Computed values

Calculations on KH2ICl8 in P-1, no. 2 with r2SCAN+rVV10 yield a magnitude of CQ(H) of 0.151 MHz, a highest zero-field quadrupole resonance frequency of the H nuclei of 0.114 MHz, a Vzz(I) of 1.72 ×10²¹ V/m², an electric field gradient asymmetry η at the iodine nucleus of 0.37, a magnitude of CQ(I) of 28.6 MHz and a highest zero-field quadrupole resonance frequency of the I nuclei of 8.36 MHz.
With r2SCAN+U, we obtain for Ba2ScNpO6 in Fm-3m a magnitude of CQ(Sc) of 0.811 MHz, a highest zero-field quadrupole resonance frequency of the Sc nuclei of 0.174 MHz, a Vzz(O) of 0.52 ×10²¹ V/m², an electric field gradient asymmetry η at the oxygen nucleus of 0.82, a magnitude of CQ(O) of 0.323 MHz and a highest zero-field quadrupole resonance frequency of the O nuclei of 0.088 MHz.